According to r²SCAN+rVV10, Na$_{2}$CuSbBr$_{6}$ [R3, No. 146] has a cell volume V (hexagonal axes) of 871.8 Å³, a number of formula units Z of 3 and a volume per atom of 29.06 Å³.

At the hybrid DFT (HSE06) level, Rb$_{2}$Ti$_{2}$O$_{5}$ [C2/m, No. 12] shows a unit cell volume of 300.1 Å³, a number of formula units Z of 2 and a volume per atom of 16.67 Å³.

At the r²SCAN+rVV10 level, RbNa$_{2}$Bi [Fm$\bar{3}$m, No. 225] shows a cell volume V (Z = 4) of 502.2 Å³ and a volume per atom of 31.39 Å³.

At the r²SCAN+rVV10 level, half-Heusler LiMgP [F-43m] shows a cell volume (Z = 4) of 213.5 Å³.